Computed values

We ran r2SCAN on monoclinic TlBa2(OH)7 [C2/c] and found that its energy above hull is 0.0 meV/atom, its cohesive energy is 4.04 eV/atom, its density is 4.89 g/cm³ and its formation energy with spin-orbit coupling is -1.545 eV/atom.
We ran r2SCAN on rhombohedral Li3Ce3PaS8 [R-3m] and found that its energy above hull is 59 meV/atom, its cohesive energy is 5.13 eV/atom, its density is 4.26 g/cm³ and its formation energy with spin-orbit coupling is -2.014 eV/atom.
We ran r²SCAN+rVV10 on MgSb2Se4 [Cmc21] and found that its energy above hull is 0.0 meV/atom, its cohesive energy is 3.23 eV/atom, its density is 5.14 g/cm³ and its formation energy with spin-orbit coupling is -0.623 eV/atom.
When monoclinic Sr2DyRuO6 [P21/c] is calculated with r2SCAN (remark: 4f levels left out), the energy above hull is 0.0 meV/atom, the density is 6.49 g/cm³ and the net moment without 4f moments is 0.00 μB per formula unit.